Calculations on tetragonal SmCr2Si2 (No. 139) with r2SCAN meta-GGA yield an unscreened Drude plasma energy of 3.06 eV, a minimum unscreened plasma energy over polarizations of 2.65 eV, a lowest plasmon energy of 16.55 eV, a solar absorptivity of the opaque material of 52 %, a visible light transmission (VLT) through a 10 nm film of 22 % and a bandwidth of hyperbolic dispersion of 0.00 eV.
With r2SCAN meta-GGA, we obtain for tetragonal CaPd4P2 (No. 136) an unscreened Drude plasma energy of 3.85 eV, a minimum unscreened plasma energy over polarizations of 3.64 eV, a lowest plasmon energy of 15.94 eV, a LSPR quality factor −ε′/ε″ (λ = 633 nm) of 0.46, a solar absorptivity of the opaque material of 38 % and a visible light transmission (VLT) through a 10 nm film of 35 %.
With r2SCAN meta-GGA, we obtain for cubic MgHfRuIr (No. 216) an unscreened Drude plasma energy of 5.80 eV, a lowest plasmon energy of 16.36 eV, a LSPR quality factor −ε′/ε″ (λ = 633 nm) of 0.24, a solar absorptivity of the opaque material of 43 %, a visible light transmission (VLT) through a 10 nm film of 37 % and an interband ε_2 averaged over 800–2500 nm of 22.
Calculations on Sc2CuN (Cmcm) with r2SCAN meta-GGA yield an unscreened Drude plasma energy of 1.87 eV, a minimum unscreened plasma energy over polarizations of 1.77 eV, a lowest plasmon energy of 13.52 eV, a solar absorptivity of the opaque material of 54 %, a visible light transmission (VLT) through a 10 nm film of 36 % and a bandwidth of hyperbolic dispersion of 0.00 eV.
With r2SCAN meta-GGA, we obtain for monoclinic Hf2RuSi2 (No. 12) an unscreened Drude plasma energy of 2.75 eV, a minimum unscreened plasma energy over polarizations of 2.25 eV, a lowest plasmon energy of 19.57 eV, a solar absorptivity of the opaque material of 48 %, a visible light transmission (VLT) through a 10 nm film of 23 % and a bandwidth of hyperbolic dispersion of 0.00 eV.
With r2SCAN meta-GGA, we obtain for orthorhombic SrAu10In2 (No. 69) an unscreened Drude plasma energy of 5.06 eV, a minimum unscreened plasma energy over polarizations of 4.41 eV, a LSPR quality factor −ε′/ε″ (λ = 633 nm) of 1.2, a solar absorptivity of the opaque material of 27 %, a visible light transmission (VLT) through a 10 nm film of 31 % and a bandwidth of hyperbolic dispersion of 0.00 eV.
With r2SCAN meta-GGA, we obtain for tetragonal Pd8In2Se (No. 123) an unscreened Drude plasma energy of 2.97 eV, a minimum unscreened plasma energy over polarizations of 2.85 eV, a LSPR quality factor −ε′/ε″ (λ = 633 nm) of 0.48, a solar absorptivity of the opaque material of 35 %, a visible light transmission (VLT) through a 10 nm film of 23 % and a bandwidth of hyperbolic dispersion of 0.00 eV.
With r2SCAN meta-GGA, we obtain for Ti2V2In (I4/mmm) an unscreened Drude plasma energy of 2.44 eV, a minimum unscreened plasma energy over polarizations of 0.54 eV, a lowest plasmon energy of 14.33 eV, a solar absorptivity of the opaque material of 45 %, a visible light transmission (VLT) through a 10 nm film of 19 % and a bandwidth of hyperbolic dispersion of 0.00 eV.
Calculations on monoclinic ScZr2TiN4 (No. 10) with r2SCAN meta-GGA yield an unscreened Drude plasma energy of 6.38 eV, a minimum unscreened plasma energy over polarizations of 6.03 eV, a lowest plasmon energy of 2.64 eV, a width of the transparency window above the plasmon of 0.00 eV, a LSPR quality factor −ε′/ε″ (λ = 633 nm) of 3.5 and a solar absorptivity of the opaque material of 26 %.
Calculations on Fe4Ni3 (I4/mmm) with r2SCAN meta-GGA yield an unscreened Drude plasma energy of 6.43 eV, a minimum unscreened plasma energy over polarizations of 6.03 eV, a lowest plasmon energy of 6.85 eV, a LSPR quality factor −ε′/ε″ (λ = 633 nm) of 0.23, a solar absorptivity of the opaque material of 34 % and a visible light transmission (VLT) through a 10 nm film of 22 %.
Calculations on rhombohedral AgIn3Sn2Se8 (No. 160) with r2SCAN+rVV10 yield an unscreened Drude plasma energy of 2.14 eV, a minimum unscreened plasma energy over polarizations of 1.76 eV, a lowest plasmon energy of 15.47 eV, an onset of interband transitions of 0.32 eV, a solar absorptivity of the opaque material of 72 % and a visible light transmission (VLT) through a 10 nm film of 59 %.
With r2SCAN meta-GGA, we obtain for tetragonal Y5Ag4Al (No. 123) an unscreened Drude plasma energy of 3.68 eV, a minimum unscreened plasma energy over polarizations of 2.59 eV, a lowest plasmon energy of 11.60 eV, a LSPR quality factor −ε′/ε″ (λ = 633 nm) of 0.29, a solar absorptivity of the opaque material of 42 % and a visible light transmission (VLT) through a 10 nm film of 39 %.
Calculations on tetragonal Au4InBi2Sb (No. 139) with r2SCAN+rVV10 yield an unscreened Drude plasma energy of 8.14 eV, a minimum unscreened plasma energy over polarizations of 7.92 eV, a lowest plasmon energy of 9.74 eV, a LSPR quality factor −ε′/ε″ (λ = 633 nm) of 1.6, a solar absorptivity of the opaque material of 15 % and a visible light transmission (VLT) through a 10 nm film of 17 %.
With r2SCAN+rVV10, we obtain for orthorhombic In2TeCl (No. 59) an unscreened Drude plasma energy of 3.34 eV, a minimum unscreened plasma energy over polarizations of 1.54 eV, a lowest plasmon energy of 12.67 eV, an onset of interband transitions of 0.55 eV, a solar absorptivity of the opaque material of 61 % and a visible light transmission (VLT) through a 10 nm film of 40 %.
With r2SCAN meta-GGA, we obtain for tetragonal Zr2Ru5AlB2 (No. 127) an unscreened Drude plasma energy of 3.54 eV, a minimum unscreened plasma energy over polarizations of 2.62 eV, a lowest plasmon energy of 22.19 eV, a solar absorptivity of the opaque material of 48 %, a visible light transmission (VLT) through a 10 nm film of 24 % and a bandwidth of hyperbolic dispersion of 0.00 eV.
Calculations on hexagonal ScFe6Sn6 (No. 191) with r2SCAN meta-GGA yield an unscreened Drude plasma energy of 2.24 eV, a minimum unscreened plasma energy over polarizations of 2.09 eV, a lowest plasmon energy of 15.85 eV, a solar absorptivity of the opaque material of 45 %, a visible light transmission (VLT) through a 10 nm film of 22 % and a bandwidth of hyperbolic dispersion of 0.00 eV.
Calculations on orthorhombic Nb2B3 (No. 63) with r2SCAN meta-GGA yield an unscreened Drude plasma energy of 5.66 eV, a minimum unscreened plasma energy over polarizations of 4.81 eV, a lowest plasmon energy of 23.54 eV, a LSPR quality factor −ε′/ε″ (λ = 633 nm) of 0.15, a solar absorptivity of the opaque material of 36 % and a visible light transmission (VLT) through a 10 nm film of 24 %.
Calculations on cubic Y12Ni6P (No. 204) with r2SCAN meta-GGA yield an unscreened Drude plasma energy of 1.58 eV, a lowest plasmon energy of 13.00 eV, a solar absorptivity of the opaque material of 46 %, a visible light transmission (VLT) through a 10 nm film of 26 % and an interband ε_2 averaged over 800–2500 nm of 35.
With r2SCAN meta-GGA, we obtain for hexagonal Er5Si3C (No. 193) an unscreened Drude plasma energy of 2.10 eV, a minimum unscreened plasma energy over polarizations of 1.29 eV, a lowest plasmon energy of 15.30 eV, a solar absorptivity of the opaque material of 52 %, a visible light transmission (VLT) through a 10 nm film of 28 % and a bandwidth of hyperbolic dispersion of 0.00 eV.
Calculations on monoclinic Ca3Ag4Ga2 (No. 12) with r2SCAN meta-GGA yield an unscreened Drude plasma energy of 3.50 eV, a minimum unscreened plasma energy over polarizations of 2.66 eV, a lowest plasmon energy of 10.79 eV, a LSPR quality factor −ε′/ε″ (λ = 633 nm) of 0.66, a solar absorptivity of the opaque material of 31 % and a visible light transmission (VLT) through a 10 nm film of 29 %.
Calculations on rhombohedral Mg2PdAl3 (No. 166) with r2SCAN meta-GGA yield an unscreened Drude plasma energy of 6.06 eV, a minimum unscreened plasma energy over polarizations of 4.98 eV, a lowest plasmon energy of 15.06 eV, a LSPR quality factor −ε′/ε″ (λ = 633 nm) of 0.54, a solar absorptivity of the opaque material of 28 % and a visible light transmission (VLT) through a 10 nm film of 18 %.
With r2SCAN meta-GGA, we obtain for Mg4In2Bi (Cmcm) an unscreened Drude plasma energy of 4.90 eV, a minimum unscreened plasma energy over polarizations of 3.34 eV, a lowest plasmon energy of 11.51 eV, a LSPR quality factor −ε′/ε″ (λ = 633 nm) of 0.39, a solar absorptivity of the opaque material of 30 % and a visible light transmission (VLT) through a 10 nm film of 15 %.
Calculations on La2FeCuC (P4/mmm) with r2SCAN meta-GGA yield an unscreened Drude plasma energy of 2.45 eV, a minimum unscreened plasma energy over polarizations of 2.40 eV, a lowest plasmon energy of 10.97 eV, a solar absorptivity of the opaque material of 47 %, a visible light transmission (VLT) through a 10 nm film of 27 % and a bandwidth of hyperbolic dispersion of 0.00 eV.
With r2SCAN meta-GGA, we obtain for monoclinic SrAuZn11 (No. 12) an unscreened Drude plasma energy of 5.84 eV, a minimum unscreened plasma energy over polarizations of 4.94 eV, a lowest plasmon energy of 11.53 eV, a LSPR quality factor −ε′/ε″ (λ = 633 nm) of 0.66, a solar absorptivity of the opaque material of 24 % and a visible light transmission (VLT) through a 10 nm film of 16 %.
With r2SCAN meta-GGA, we obtain for rhombohedral Pd3Ga2 (No. 166) an unscreened Drude plasma energy of 6.25 eV, a minimum unscreened plasma energy over polarizations of 4.58 eV, a lowest plasmon energy of 12.50 eV, a LSPR quality factor −ε′/ε″ (λ = 633 nm) of 0.72, a solar absorptivity of the opaque material of 36 % and a visible light transmission (VLT) through a 10 nm film of 39 %.
Calculations on orthorhombic Sr2Au3Ga5 (No. 72) with r2SCAN meta-GGA yield an unscreened Drude plasma energy of 4.38 eV, a minimum unscreened plasma energy over polarizations of 4.15 eV, a lowest plasmon energy of 12.68 eV, a LSPR quality factor −ε′/ε″ (λ = 633 nm) of 0.61, a solar absorptivity of the opaque material of 32 % and a visible light transmission (VLT) through a 10 nm film of 28 %.
With r2SCAN meta-GGA, we obtain for trigonal BaPdRuO6 (No. 149) an unscreened Drude plasma energy of 0.83 eV, a lowest plasmon energy of 7.99 eV, a solar absorptivity of the opaque material of 73 %, a visible light transmission (VLT) through a 10 nm film of 58 % and an interband ε_2 averaged over 800–2500 nm of 2.4.
With r2SCAN meta-GGA, we obtain for monoclinic LaIrSi (No. 14) an unscreened Drude plasma energy of 2.30 eV, a minimum unscreened plasma energy over polarizations of 2.10 eV, a lowest plasmon energy of 14.25 eV, a solar absorptivity of the opaque material of 51 %, a visible light transmission (VLT) through a 10 nm film of 25 % and a bandwidth of hyperbolic dispersion of 0.00 eV.
Calculations on hexagonal La3Ir2PdSn3 (No. 189) with r2SCAN meta-GGA yield an unscreened Drude plasma energy of 2.95 eV, a minimum unscreened plasma energy over polarizations of 2.35 eV, a lowest plasmon energy of 13.67 eV, a solar absorptivity of the opaque material of 47 %, a visible light transmission (VLT) through a 10 nm film of 24 % and a bandwidth of hyperbolic dispersion of 0.00 eV.
Calculations on tetragonal YIrGaAl4 (No. 123) with r2SCAN meta-GGA yield an unscreened Drude plasma energy of 4.63 eV, a minimum unscreened plasma energy over polarizations of 3.20 eV, a lowest plasmon energy of 16.31 eV, a solar absorptivity of the opaque material of 45 %, a visible light transmission (VLT) through a 10 nm film of 25 % and a bandwidth of hyperbolic dispersion of 0.00 eV.
Calculations on tetragonal Co2RuZnN (No. 123) with r2SCAN meta-GGA yield an unscreened Drude plasma energy of 2.71 eV, a minimum unscreened plasma energy over polarizations of 2.64 eV, a lowest plasmon energy of 13.90 eV, a LSPR quality factor −ε′/ε″ (λ = 633 nm) of 0.17, a solar absorptivity of the opaque material of 43 % and a visible light transmission (VLT) through a 10 nm film of 27 %.
Calculations on Sr3Ag4Au4 (Immm) with r2SCAN meta-GGA yield an unscreened Drude plasma energy of 4.35 eV, a minimum unscreened plasma energy over polarizations of 3.36 eV, a lowest plasmon energy of 7.78 eV, a LSPR quality factor −ε′/ε″ (λ = 633 nm) of 0.76, a solar absorptivity of the opaque material of 38 % and a visible light transmission (VLT) through a 10 nm film of 44 %.